P-31m Ta2N(11-2-1) on I4/mmm SrO2(001) was studied in r²SCAN+rVV10 with HSE06 band edges (remark: this method failed a lab check: a barrier's change between two metals on one substrate), where its electron barrier equals 2.61 eV and its hole barrier equals 2.10 eV.
1L-WSSe (S side down) supported on W(100) was studied in r²SCAN+rVV10 with HSE06 band edges (remark: this method failed a lab check: a barrier's change between two contacts, against spectra), where its electron barrier equals 0.558 eV and its hole barrier equals 1.372 eV.
1L-SnO supported on TiC(100) was studied in r²SCAN+rVV10 with HSE06 band edges (remark: this method failed a lab check: a barrier's change between two contacts, against spectra), where its electron barrier equals 1.37 eV and its hole barrier equals 2.62 eV.
Within r²SCAN with HSE06 band edges, Li on AlGaAs2(001) (remark: this method failed a lab check: a barrier's change between two contacts on one III–V crystal; this method failed a lab check: a barrier's change between two nitrides or other such compounds on Si or Ge) is found to have an electron barrier of 0.10 eV and a hole barrier of 1.64 eV.
Within r²SCAN with HSE06 band edges, the HfSi/Si(110) metal-semiconductor junction, with segregated Ga (remark: this method failed its lab check) is found to have an electron barrier of 0.33 eV and a hole barrier of 0.78 eV.
Within r²SCAN with HSE06 band edges, the ErAs/diamond(100) metal-semiconductor junction (remark: this method failed its lab check; 4f levels left out) is found to have an electron barrier of 3.76 eV and a hole barrier of 1.53 eV.
the TiGe₂/BAs(001) metal-semiconductor junction was studied in r²SCAN with HSE06 band edges (remark: this method failed a lab check: a barrier's change between two contacts on one III–V crystal; this method failed a lab check: a barrier's change between two nitrides or other such compounds on Si or Ge), where its electron barrier equals 1.17 eV and its hole barrier equals 0.595 eV.
the PdCoO₂/diamond(100) metal-semiconductor junction was studied in r²SCAN with HSE06 band edges (remark: this method failed its lab check), where its electron barrier equals 3.21 eV and its hole barrier equals 2.09 eV.
Within r²SCAN+rVV10 with HSE06 band edges, a film of orthorhombic ScSi(010) on monoclinic Ga₂O₃(100) (remark: this method failed a lab check: a barrier's change between two metals on one substrate) is found to have an electron barrier of -0.09 eV and a hole barrier of 4.26 eV.
Within r²SCAN+rVV10 with HSE06 band edges, a film of MAX-phase Ti₂AlN(0001) on cubic InP(110) (remark: this method failed a lab check: a barrier's change between two metals on one substrate) is found to have an electron barrier of 0.02 eV and a hole barrier of 1.36 eV.
the Y₃Ge₅/ZnS(001) metal-semiconductor junction was studied in r²SCAN with HSE06 band edges (remark: this method failed a lab check: a barrier's change between two contacts on one III–V crystal; this method failed a lab check: a barrier's change between two nitrides or other such compounds on Si or Ge), where its electron barrier equals 0.643 eV and its hole barrier equals 2.72 eV.
Within r²SCAN+rVV10 with HSE06 band edges, a film of cubic VH₂(110) on tetragonal Sr₂ZnN₂(001) (remark: this method failed a lab check: a barrier's change between two metals on one substrate) is found to have an electron barrier of 0.44 eV and a hole barrier of 1.19 eV.
the YOF(0001)–Al(111) interface was studied in r²SCAN+rVV10 with HSE06 band edges, where its electron barrier equals 2.07 eV.
Within r²SCAN+rVV10 with HSE06 band edges, Cu(111) on LiYF4(112) (scheelite structure) is found to have an electron barrier of 4.21 eV.
a film of orthorhombic Ag₃Sn(100) on cubic AlP(110) was studied in r²SCAN+rVV10 with HSE06 band edges (remark: this method failed a lab check: a barrier's change between two metals on one substrate), where its electron barrier equals 0.87 eV and its hole barrier equals 1.40 eV.
the Tm/CdZnTe₂(001) metal-semiconductor junction was studied in r²SCAN with HSE06 band edges (remark: this method failed a lab check: a barrier's change between two contacts on one III–V crystal; this method failed a lab check: a barrier's change between two nitrides or other such compounds on Si or Ge; 4f levels left out), where its electron barrier equals 0.04 eV and its hole barrier equals 1.44 eV.
Within r²SCAN+rVV10 with HSE06 band edges, a film of monoclinic TaSb₂(201̄) on cubic Dy₂O₃(110) (remark: this method failed a lab check: a barrier's change between two metals on one substrate; 4f levels left out) is found to have an electron barrier of 2.36 eV and a hole barrier of 3.13 eV.
Within r²SCAN with HSE06 band edges, TaSi2 on InGaAs2(001) (remark: this method failed a lab check: a barrier's change between two contacts on one III–V crystal; this method failed a lab check: a barrier's change between two nitrides or other such compounds on Si or Ge) is found to have an electron barrier of -0.105 eV and a hole barrier of 0.624 eV.
Within r²SCAN+rVV10 with HSE06 band edges, P213 PtAl(100) on Pnma GeS(001) (remark: this method failed a lab check: a barrier's change between two metals on one substrate) is found to have an electron barrier of 1.34 eV and a hole barrier of 0.35 eV.
Within r²SCAN+rVV10 with HSE06 band edges, Pnma PtSi(100) on P-3m1 Pd3P2S8(0001) (remark: this method failed a lab check: a barrier's change between two metals on one substrate) is found to have an electron barrier of 0.636 eV and a hole barrier of 1.89 eV.
a film of hexagonal SrAg₅(0001) on hexagonal MoS₂(0001) was studied in r²SCAN+rVV10 with HSE06 band edges (remark: this method failed a lab check: a barrier's change between two metals on one substrate), where its electron barrier equals 0.411 eV and its hole barrier equals 1.04 eV.
Within r²SCAN+rVV10 with HSE06 band edges, a film of rock-salt NdTe(100) on chalcopyrite AgAlTe₂(110) (remark: this method failed a lab check: a barrier's change between two metals on one substrate; 4f levels left out) is found to have an electron barrier of 0.67 eV and a hole barrier of 1.29 eV.
Within r²SCAN with HSE06 band edges, the LaGe/c-BN(110) metal-semiconductor junction (remark: this method failed its lab check) is found to have an electron barrier of 2.47 eV and a hole barrier of 3.31 eV.
the baddeleyite-structured HfO₂(111)–Hf(0001) interface was studied in r²SCAN+rVV10 with HSE06 band edges, where its electron barrier equals 1.22 eV. When Hf on HfO2 is measured, the Schottky barrier for electrons is 2.15 eV (passive or anodic film on its parent metal, in electrolyte, internal photoemission).